Calculated properties

Compound, Space group, Method, Remark, Result, experiment
NaCuPdBr6, #146, r2SCAN, -, calculated minimum direct energy gap 0.47 eV, -
ThMg2C2, P-3m1, HSE06+D3, -, calculated minimum direct energy gap 1.55 eV; calculated E_gap with SO coupling 1.43 eV; calculated density 6.73 g cm⁻³; energy relative to the most stable decomposition products 76 meV atom⁻¹, -
LiZnSb, F-43m, HSE06+D3, -, calculated minimum direct energy gap 1.93 eV; calculated density 5.37 g cm⁻³; energy relative to the most stable decomposition products 17 meV atom⁻¹, "LiZnSb (GaGeLi type, P63mc): density 5.222 g/cm³"
Ba3TiO5, I4/mcm, r2SCAN, -, calculated minimum direct energy gap 3.18 eV, -
OsVF8, #12, r2SCAN+U, -, calculated minimum direct energy gap 0.69 eV, -
Zn6Ge3Se5S7, #8, HSE06, -, calculated minimum direct energy gap 3.12 eV, -
Tl2CaO4, #63, HSE06, -, calculated minimum direct energy gap 1.32 eV; calculated E_gap with SO coupling 1.02 eV, -
eringaite (calcium scandium silicate), -, HSE06, -, calculated minimum direct energy gap 6.04 eV, -
CdCrF5, #71, r2SCAN+U+rVV10, -, calculated minimum direct energy gap 3.29 eV, -
K3MnH5, #140, r2SCAN, -, calculated minimum direct energy gap 3.02 eV, -
NaSrAs, #189, HSE06, -, calculated minimum direct energy gap 1.60 eV, -
IrPS, #29, HSE06, -, calculated minimum direct energy gap 3.34 eV, -
K2GeBr6, #164, rev-vdW-DF2, -, calculated minimum direct energy gap 0.46 eV, -
RbVF6, #148, HSE06, -, calculated minimum direct energy gap 5.19 eV, -
RaSrAs2, P63/mmc, HSE06, -, calculated minimum direct energy gap 0.38 eV, -
CaReN3, C2/c, HSE06, -, calculated minimum direct energy gap 2.96 eV, -
potassium disulfate (K2S2O7), #5, PBE, -, calculated minimum direct energy gap 4.97 eV, -
YMnSbO, #129, r2SCAN+rVV10, -, calculated minimum direct energy gap 0.99 eV, -
Li4Si2S3, P-3m1, r2SCAN, -, calculated minimum direct energy gap 1.34 eV, -
Cs2TcBr5, #123, HSE06, -, calculated minimum direct energy gap 2.05 eV, -
NaNi2MnO6, #5, r2SCAN+U, -, calculated minimum direct energy gap 0.95 eV, -
KNaTe, #62, HSE06, -, calculated minimum direct energy gap 2.82 eV, -
Ba2SbCl, #225, HSE06, -, calculated minimum direct energy gap 2.16 eV, -
(SBrF2)(AsF6), #1, r2SCAN+D4, -, calculated minimum direct energy gap 4.75 eV, -
KHoTi2O6, #26, HSE06, 4f levels left out, calculated minimum direct energy gap 4.35 eV, -
Lu3In3GeF22, #148, HSE06, -, calculated minimum direct energy gap 7.10 eV, -
Ge2TeSe, #160, r2SCAN+rVV10, -, calculated minimum direct energy gap 0.71 eV, -
Rb2Li4Zn2Te7, P2/m, r2SCAN+rVV10, -, calculated minimum direct energy gap 1.18 eV, -
Pb2PdI6, #14, HSE06, -, calculated minimum direct energy gap 1.72 eV, -
Zr2HS3Br3, #8, HSE06, -, calculated minimum direct energy gap 3.17 eV, -
La3Mg2SbO9, P-3c1, HSE06, -, calculated minimum direct energy gap 5.72 eV, -
NiGe3P4, #121, HSE06, -, calculated minimum direct energy gap 0.57 eV, -